Simulation summary

D019 Fe$_{3}$Sn in P6$_{3}$/mmc was studied in r2SCAN, where its conventional cell volume (8 atoms) equals 113.4 Å³ and its volume per atom equals 14.17 Å³. Within vdW-DF2, monoclinic La$_{2}$GaSi$_{3}$ in C2 is found to have a conventional cell volume (Z = 2) of 290.3 Å³ and a volume per atom of 24.19 Å³. Within r2SCAN, monoclinic OsSi$_{2}$ in C2/m is found to have a conventional cell volume (Z = 4) of 169.7 Å³. Within PBE, cubic Eu$_{3}$GaO in Pm$\bar{3}$m is found to have a conventional cell volume (Z = 1) of 121.4 Å³. Within r²SCAN+U, orthorhombic BaV$_{2}$O$_{5}$ in Pmmn is found to have a conventional cell volume of 232.3 Å³, a number of formula units Z of 2 and a volume per atom of 14.52 Å³. Within r²SCAN+rVV10, monoclinic ordered AgInTe$_{0.5}$Se$_{1.5}$ in C2 is found to have a conventional cell volume of 463.5 Å³ and a number of atoms in the cell of 16. Within r2SCAN, Ba3Ag4Sn2 in C2/m is found to have a conventional cell volume of 578.9 Å³ and a number of formula units Z of 2. Within r2SCAN, monoclinic ordered Cs$_{0.25}$Li$_{0.75}$N$_{3}$ in C2 is found to have a conventional cell volume (32 atoms) of 492.8 Å³. Within r2SCAN, MnFeCo3 in Cm is found to have a conventional cell volume of 116.1 Å³ and a number of atoms in the cell of 10. HfTiC in R3m was studied in PBEsol, where its conventional cell volume (hexagonal axes) equals 129.3 Å³ and its number of formula units Z equals 3. hexagonal Li$_{2}$BC in P$\bar{6}$m2 was studied in r²SCAN+rVV10, where its conventional cell volume (8 atoms) equals 79.76 Å³. Within HISS, cubic CrCo$_{3}$ in Pm$\bar{3}$m (remark: doubtful: the cell isn't fully relaxed) is found to have a conventional cell volume of 50.97 Å³ and a number of atoms in the cell of 4. Within SCAN, tiemannite (HgSe) is found to have a conventional cell volume of 233.1 Å³ and a number of formula units Z of 4. Within PBEsol, monoclinic VW in P2$_{1}$/m is found to have a conventional cell volume (4 atoms) of 57.28 Å³ and a volume per atom of 14.32 Å³. orthorhombic La$_{6}$RuAu$_{5}$ in Immm was studied in r2SCAN, where its conventional cell volume equals 622.1 Å³, its number of atoms in the cell equals 24 and its volume per atom equals 25.92 Å³. Within r2SCAN, tetragonal Ta$_{3}$AgAu in I4mm is found to have a conventional cell volume (10 atoms) of 175.2 Å³. Within HSE06, tetragonal Zr$_{2}$FePtAs$_{2}$ in I$\bar{4}$2d is found to have a conventional cell volume (24 atoms) of 424.7 Å³. Within PBEsol, orthorhombic ordered AgGe$_{0.5}$Si$_{0.5}$S$_{2}$ in Fmm2 is found to have a conventional cell volume (32 atoms) of 663.3 Å³. Within HSE06, monoclinic La$_{2}$YIn$_{3}$Se$_{6}$ in C2/m is found to have a conventional cell volume (24 atoms) of 739.6 Å³ and a volume per atom of 30.82 Å³. tetragonal Ag$_{16}$BiIn$_{7}$B$_{8}$S$_{32}$ in I$\bar{4}$ was studied in HSE06, where its conventional cell volume equals 2627 Å³ and its number of atoms in the cell equals 128. Within MACE-MPA-0 (machine-learned potential), trigonal Al$_{6}$N$_{2}$P$_{3}$As in P3m1 is found to have a conventional cell volume (12 atoms) of 210.2 Å³ and a volume per atom of 17.51 Å³. Within r²SCAN+rVV10, monoclinic K$_{2}$Tl$_{3}$Mo$_{2}$I$_{11}$ in C2/m is found to have a conventional cell volume (36 atoms) of 1513 Å³ and a volume per atom of 42.03 Å³. Within HSE06, Ag2In4Ni2Bi3Sb in C2 is found to have a conventional cell volume of 537.8 Å³ and a number of atoms in the cell of 24. orthorhombic NaZr$_{4}$N$_{6}$ in Cmcm was studied in r2SCAN, where its conventional cell volume (Z = 4) equals 584.3 Å³.